DFT results

Calculations on Li3Ni5O10 (P1) (temperature: 300, grain: 50) with Boltzmann equation in PET-OMat, on a structure that the potential relaxed and DFT didn't yield a mean width of the phonons, as a share of their frequency, at 300 K by the Boltzmann equation in a learned potential of 3.23 %, a share of the lattice thermal conductivity that is tunnelling between modes at 300 K by the Boltzmann equation in a learned potential of 15.94 % and a share of the heat-carrying phonons' scattering that is by four-phonon collisions at 300 K by the Boltzmann equation in a learned potential of 4.5 %.
Calculations on In3VO6 (R-3) (temperature: 300) with Boltzmann equation in PET-OMat, on a structure that the potential relaxed and DFT didn't yield a mean width of the phonons, as a share of their frequency, at 300 K by the Boltzmann equation in a learned potential of 2.54 %, a share of the lattice thermal conductivity that is tunnelling between modes at 300 K by the Boltzmann equation in a learned potential of 8.21 %, a share of the heat-carrying phonons' scattering that is by four-phonon collisions at 300 K by the Boltzmann equation in a learned potential of 3.6 % and a free path beyond which half of the heat is carried at 300 K by the Boltzmann equation in a learned potential of 61.9 nm.